First-principles data

DFT (r2SCAN) run on Ca2Au5Ga4 (Fmmm) finished: volume of the unit cell (Z = 4) = 909.9 Å³, volume per atom = 20.68 Å³
DFT (r2SCAN) run on BaSrMg2Ta2N6 (P21/m) finished: cell volume = 343.9 Å³, number of formula units Z = 2
PET-OMAD-S (machine-learned potential) run on Ag2CdSnSTe3 (Cc) finished: cell volume V = 970.5 Å³, number of atoms in the cell = 32
r2SCAN+U run on NaCuO (I4/mmm) finished: unit cell volume (Z = 8) = 358.1 Å³
SevenNet-0 (machine-learned potential) run on FeIrPdGa (F-43m) finished: conventional cell volume (16 atoms) = 226.6 Å³
r2SCAN+rVV10 run on Cs(NH3)2Se (Cmcm) finished: unit cell volume = 496.4 Å³, number of atoms in the cell = 40
PBE+U run on BaEr2FeO5 (I4/mcm) finished: unit cell volume (Z = 4) = 496.4 Å³
MACE-MPA-0 (machine-learned potential) run on rock-salt nickel oxide (remark: not the ground state) finished: unit cell volume = 76.72 Å³, number of formula units Z = 4
r2SCAN+rVV10 run on LaPSe4 (P21/m) finished: conventional cell volume (Z = 2) = 344.2 Å³, volume per atom = 28.68 Å³
DFT (r2SCAN) run on LaNbN2 (R-3m) finished: unit cell volume (hexagonal axes) = 162.4 Å³, number of formula units Z = 3
r2SCAN+D4 run on Ca2MgSbBi (Cmc2_1) finished: unit cell volume (20 atoms) = 603.6 Å³
SevenNet-l3i5 (machine-learned potential) run on fergusonite lutetium niobate finished: cell volume = 291.1 Å³, number of atoms in the cell = 24
SevenNet-l3i5 (machine-learned potential) run on CaRhO (P42/mmc) finished: volume of the unit cell = 100.6 Å³, number of formula units Z = 2
hybrid DFT (HSE06) run on Na4CaCd3Zr2O10 (P-1) finished: unit cell volume (Z = 1) = 256.0 Å³
DFT (r2SCAN) run on NbWPd2 (Pmmm) finished: unit cell volume = 62.30 Å³, number of atoms in the cell = 4, volume per atom = 15.58 Å³
MACE-MPA-0 (machine-learned potential) run on LiIn7 (P-6m2) finished: unit cell volume (8 atoms) = 207.4 Å³, volume per atom = 25.93 Å³